First-principles data

Calculations on ordered In₀.₅Ga₀.₅S₀.₅Se₀.₅ (Pm, No. 6) with r²SCAN+D3(BJ) yield a unit cell volume of 203.7 Å³ and a number of atoms in the cell of 8.
Calculations on Cd5MgS4Se2 (P-3m1) with HISS yield a unit cell volume of 246.2 Å³ and a number of formula units Z of 1.
With r2SCAN, we obtain for Ag₃Mg₂SnS₆ (C2/m, No. 12) a conventional cell volume of 456.5 Å³, a number of atoms in the cell of 24 and a volume per atom of 19.02 Å³.
Calculations on MgYZn₂Pb (I4̄m2, No. 119) with PET-OMat-S (machine-learned potential) yield a unit cell volume (10 atoms) of 221.9 Å³.
With r2SCAN, we obtain for RhBF₆ (P1̄, No. 2) a unit cell volume (Z = 10) of 1038 Å³.
Calculations on K(PF₆)Kr (F4̄3m, No. 216) with r2SCAN yield a volume of the conventional unit cell of 699.1 Å³ and a number of formula units Z of 4.
With r2SCAN, we obtain for U₂PN₂ (P3̄m1, No. 164) a volume of the unit cell of 82.60 Å³ and a number of formula units Z of 1.
Calculations on In6P3NSb2 (P3m1) with r2SCAN yield a conventional cell volume of 322.1 Å³ and a number of atoms in the cell of 12.